NiCaGeH (space group P4/nmm) / r2SCAN / nearest-neighbour bond length d(Ca–H) 2.31 Å / nearest-neighbour bond length d(Ni–Ge) 2.32 Å
Pb2Nb3Ti3 (space group R32), on the lattice of Ti3Nb3Pt2 / PBEsol / R(589 nm) 58.74 % / RI at 589 nm 3.296 / optical constant k at λ = 589 nm 3.674 / RI at 193 nm 1.804 / optical constant k at λ = 193 nm 2.367
AlHg2KS4 (space group I222) / r2SCAN / CBM effective mass 0.30 m₀
Ta3Mo3B4 (space group Amm2) / r2SCAN / mean atoms-in-molecules (AIM) basin volume for Ta 12.3 Å^3 / mean atoms-in-molecules (AIM) basin volume for Mo 14.0 Å^3 / mean atoms-in-molecules (AIM) basin volume for B 10.1 Å^3
NpAcBa2O6 (space group P2_1/c) / HSE06 / calculated energy band gap 3.2 eV
KCaAsO4·8H2O (space group Amm2) / r²SCAN+rVV10 / hole effective mass along the c axis 5.0 m₀ / mh* along b 13 m₀ / hole effective mass along [100] 34 m₀
Ti3Sn7O20 (space group Cmmm) / r2SCAN / pressure coefficient dω/dp of the highest optical phonon 5.8 cm-1/GPa / Grüneisen constant of the highest-frequency vibration 1.61 / minimum mode Grüneisen parameter for frequencies at or above 50 cm-1 -5.6 / K 212 GPa
Fe7Ti3O15 (space group Cc) / r²SCAN+U / energy above the convex hull 30 meV atom⁻¹ / density ρ 4.95 g/cm3
HfTa2ON4 (space group Cmcm) / r2SCAN / density ρ 9.53 g/cm3 / E_compound − E_competing phases 38 meV atom⁻¹ / cohesive energy (E_coh) 7.34 eV atom⁻¹
ordered Ba0.5Ca0.5Sn2 (space group F-43m) / HSE06 / calculated Eg (with SOC) 0.00 eV
SiAs2Te4 (space group R-3m) / r²SCAN+rVV10 / C_abs/V of a small sphere in water (400–700 nm) 6.1 μm²/μm³ / C_abs/V of a small sphere in water (700–1350 nm) 2.1 μm²/μm³
AuFe2La6 (space group Immm) / r2SCAN / La 5d contribution to N(EF) in states per eV per La atom 0.77 / La 4f contribution to N(EF) in states per eV per La atom 0.085 / Fe 3d contribution to N(EF) in states per eV per Fe atom 0.60 / Au 5d contribution to N(EF) in states per eV per Au atom 0.049
CeI4O12 (space group P4_2/n) / r²SCAN and r²SCAN+rVV10 / wavenumber of the highest-lying longitudinal polar phonon 830 1/cm
ordered AlAs0.6Sb0.4 (space group R3m) / HSE06 (remark: doubtful: it includes the strain energy of another functional's geometry) / heat of formation -0.5 eV atom⁻¹
CuTa8Zr16C16 (space group P-1), no spin / r2SCAN / mean atomic volume 15 A^3/atom
Tl2CdCa8 (space group C2/m) / r2SCAN / Cd-site Vzz 3.23 ×10²¹ V/m² / Tl-site Vzz -17.3 ×10²¹ V/m²
BiSiTe3 (space group R-3), electron transport / HSE06 + SOC / thermopower at 600 K for a doping level of 1e+18 cm⁻³ -366 uV/K / thermopower at 600 K for a doping level of 1e+19 cm⁻³ -218 uV/K / thermopower at 600 K for a doping level of 1e+20 cm⁻³ -110 uV/K
CuPSe2 (space group Pnma) / r2SCAN / mean atoms-in-molecules (AIM) basin volume for Cu 14.9 Å^3 / mean atoms-in-molecules (AIM) basin volume for P 16.4 Å^3 / mean atoms-in-molecules (AIM) basin volume for Se 29.9 Å^3
Ba2SrWO6 (space group P21/c) / r2SCAN / mean atoms-in-molecules (AIM) basin volume for Ba 23.8 Å^3 / mean atoms-in-molecules (AIM) basin volume for Sr 15.5 Å^3 / mean atoms-in-molecules (AIM) basin volume for W 8.5 Å^3 / mean atoms-in-molecules (AIM) basin volume for O 14.5 Å^3
NaBiPo2 (space group R-3m) / r²SCAN+rVV10 / conduction-band density-of-states effective mass 0.11 m₀ / electron effective density of states (Nc) at 300 K 8.9e+17 cm⁻³ / energy of the next conduction band above the lowest one 1.20 eV / hole effective mass mh* 0.58 m₀ / hole DOS mass mdh 2.9 m₀ / Nv at 300 K 1.3e+20 cm⁻³
B33 nitinol (space group Cmcm) / r2SCAN / bulk elastic modulus 168 GPa; vs experimental value: TiNi (B2, Pm-3m): bulk modulus = 140 GPa
Sn4AlMg3Sr2 (space group P-4m2) / r2SCAN / heat of formation -0.4 eV atom⁻¹
MnCo4Zn2 (space group Cmmm) / r2SCAN / μ_0M_s 1.40 T / spin polarisation P(EF) -55 %
hexagonal MoTe2(0001) with a ZrRh3(111) overlayer / r²SCAN+rVV10 with HSE06 band edges (remark: this method failed a lab check: a barrier's change between two metals on one substrate) / n-type SBH 0.42 eV / p-type SBH 0.79 eV